DFT results

We ran r²SCAN + spin-orbit coupling on valence-band holes in tetragonal Li8N2Se (I4_1md) (remark: The holes are so heavy that they may hop rather than move in bands, which the calculation assumes) and found that its Seebeck coefficient S at T = 300 K and doping concentration 1e+18 cm⁻³ is 813 μV K⁻¹, its Seebeck coefficient S at T = 300 K and doping concentration 1e+19 cm⁻³ is 615 μV K⁻¹, its Seebeck coefficient S at T = 300 K and doping concentration 1e+20 cm⁻³ is 416 μV K⁻¹ and its Seebeck coefficient S at T = 300 K and doping concentration 1e+21 cm⁻³ is 219 μV K⁻¹.
When GeSe (R-3m) is calculated with r²SCAN + spin-orbit coupling (remark: The undoped crystal's own electrons and holes change the coefficient by 10 μV/K or more up to 10¹⁹ per cm³ at 300 K, up to 10²⁰ at 600 K and up to 10²⁰ at 900 K, and the second set's often at heavier doping and lower temperature too. Those values, of which some even have their sign reversed, hang on the gap, and on giving electrons and holes the same relaxation time. r2SCAN usually makes a gap too narrow. HSE06 gives these bands a gap of 0.19 eV), the intrinsic S_aa(300 K) is -149 μV K⁻¹, the intrinsic S_aa(600 K) is -115 μV K⁻¹, the intrinsic S_aa(900 K) is -100 μV K⁻¹, the thermopower S (undoped, c direction, 300 K) is -3 μV K⁻¹, the thermopower S (undoped, c direction, 600 K) is -17 μV K⁻¹ and the thermopower S (undoped, c direction, 900 K) is -20 μV K⁻¹.
We ran r²SCAN on hexagonal TbOs2 (P6_3/mmc) and found that its volume is 18 A^3/atom.
When hexagonal PtNi7 (P-6m2) (uniaxially strained by +1.5% along [11-20]) is calculated with GGA-PBEsol, the DOS near E_F (about ±0.2 eV) is 1.911 states/eV per atom, the degree of spin polarisation around E_F is -79.81 %, the max. atomic spin moment m_s is 0.719 μ_B, the strain energy is 2.044 meV per atom and the uniaxial normal stress (compression negative) is 3.583 GPa.
We ran r²SCAN with HSE06 band edges on Ta5Si3 deposited on GaAs(100) (remark: this method failed its lab check) and found that its n-SBH is 0.25 eV and its p-SBH is 0.98 eV.
When rhombohedral CaSn2(OH)6 (R-3) is calculated with HSE06 with spin-orbit coupling where it matters, averaged at 300 K, over all directions, the HSE06 mean hole effective mass m_h* is 1.23 m_0.
We ran r²SCAN on cubic Hf2IrCu (Fm-3m) and found that its average net Bader charge per Hf atom is 1.62 e, its average net Bader charge per Ir atom is -2.49 e and its average net Bader charge per Cu atom is -0.76 e.
We ran r²SCAN+U on K2UF6 (P-62m) and found that its rms thermal displacement of K atoms parallel to c at 298 K is 0.143 Å, its 298 K rms displacement ⟨u_⊥c²⟩^(1/2) of potassium atoms is 0.109 Å, its rms thermal displacement of U atoms parallel to c at 298 K is 0.068 Å, its 298 K rms displacement ⟨u_⊥c²⟩^(1/2) of uranium atoms is 0.083 Å, its rms thermal displacement of F atoms parallel to c at 298 K is 0.111 Å and its 298 K rms displacement ⟨u_⊥c²⟩^(1/2) of fluorine atoms is 0.113 Å.
When an Au monovacancy (V_Au) in monoclinic CuAuSe4 (P2_1/m) (optimal growth conditions for forming the defect) is calculated with r²SCAN with HSE06 band edges, the charge-state -1 formation energy (E_F at the VB maximum) is 1.82 eV and the charge-state -2 formation energy (E_F at the VB maximum) is 2.68 eV.
We ran AM05 on HfTaW2Si2 (Fmm2) (remark: doubtful: it includes the strain energy of another functional's geometry) and found that its ΔE_f is -0.5 eV per atom.
We ran r²SCAN+rVV10 on rhombohedral LiBr3 (R-3m) and found that its shortest Br–Br bond length is 2.55 Å and its nearest-neighbour bond length d(Li–Br) is 2.70 Å.
We ran r²SCAN+rVV10 on ZrTaTe4 (P-3m1) and found that its density of states at the Fermi energy is 0.57 per eV per atom.
We ran r²SCAN on monoclinic ThGeN (P2_1/m) and found that its perceptual lightness L* is 67, its a* coordinate in CIELAB color space is -5, its yellowness (b*) is -3 and its C* (CIELAB color) is 6.
We ran r²SCAN on cubic MgTiRhPt (F-43m) and found that its nearest-neighbour bond length d(Mg–Pt) is 2.69 Å, its nearest-neighbour bond length d(Mg–Rh) is 2.69 Å and its nearest-neighbour bond length d(Ti–Rh) is 2.69 Å.
We ran Boltzmann equation in r²SCAN+U on monoclinic Mg5VO6 (C2/m) and found that its average phonon linewidth-to-frequency ratio at 300 K from the Boltzmann transport equation with r2SCAN+U is 0.68 %.
We ran HSE06 + spin-orbit coupling on electron transport in wurtz-kesterite Li2ZnSnSe4 and found that its Seebeck coefficient S at T = 300 K and doping concentration 1e+18 cm⁻³ is -345 μV K⁻¹, its Seebeck coefficient S at T = 300 K and doping concentration 1e+19 cm⁻³ is -165 μV K⁻¹, its Seebeck coefficient S at T = 300 K and doping concentration 1e+20 cm⁻³ is -87 μV K⁻¹ and its Seebeck coefficient S at T = 300 K and doping concentration 1e+21 cm⁻³ is -49 μV K⁻¹.